Compound  Space group  Case  Functional  Remark  Result
W2SeS3  Pm  Se on W's site, site 1a at 0 0 0, in the growth that favours it most  r2SCAN+rVV10 with HSE06 band edges  -  E$_{form}$ at the VBM (q = +2) 4.85 eV; E$_{form}$ at the VBM (q = +1) 3.92 eV; E$_{form}$ at the VBM (q = 0) 3.87 eV; E$_{form}$ at the VBM (q = -1) 4.64 eV; E$_{form}$ at the VBM (q = -2) 5.94 eV; E$_{form}$ at the VBM (q = -3) 8.14 eV
BaSiF6  R-3m  Cr on Si's site, in the growth that favours it most  r2SCAN with HSE06 band edges  -  E$_{form}$ at the VBM (q = +2) -2.08 eV; E$_{form}$ at the VBM (q = +1) -1.87 eV; E$_{form}$ at the VBM (q = -1) 3.82 eV; E$_{form}$ at the VBM (q = -2) 12.69 eV; E$_{form}$ at the VBM (q = -3) 23.63 eV
CoPSe  Pbca  Co vacancy, in the growth that favours it most  r2SCAN with HSE06 band edges  further charges may be stable  E$_{form}$ at the VBM (q = 0) 2.75 eV; E$_{form}$ at the VBM (q = -1) 3.52 eV
ordered Hf$_{0.5}$Zr$_{0.5}$O$_{2}$  Cmmm  chromium dopant on a zirconium site, in the growth that favours it most  r2SCAN with HSE06 band edges  -  E$_{form}$ at the VBM (q = 0) 1.10 eV; E$_{form}$ at the VBM (q = -1) 2.75 eV; E$_{form}$ at the VBM (q = -2) 7.45 eV
indium gallium zinc oxide  R3m  tantalum dopant on a gallium site, in the growth that favours it most  r2SCAN with HSE06 band edges  further charges may be stable  E$_{form}$ at the VBM (q = +2) -4.03 eV; E$_{form}$ at the VBM (q = 0) 1.85 eV
ordered BeTe$_{0.6}$Se$_{0.4}$  I-4m2  nitrogen dopant on a selenium site, in the growth that favours it most  r2SCAN with HSE06 band edges  -  E$_{form}$ at the VBM (q = 0) 2.61 eV; E$_{form}$ at the VBM (q = -1) 2.72 eV
1T-PtS2  P-3m1  Eu on Pt's site, in the growth that favours it most  r2SCAN+rVV10 with HSE06 band edges  -  E$_{form}$ at the VBM (q = 0) 2.13 eV; E$_{form}$ at the VBM (q = -1) 2.67 eV; E$_{form}$ at the VBM (q = -2) 3.90 eV
Sn$_{3}$Zn$_{3}$Cu$_{6}$Se$_{4}$S$_{8}$  Cm  nitrogen dopant on a sulfur site, site 2a at 0.03 0 0.08, in the growth that favours it most  r2SCAN with HSE06 band edges  -  E$_{form}$ at the VBM (q = 0) 3.08 eV; E$_{form}$ at the VBM (q = -1) 3.13 eV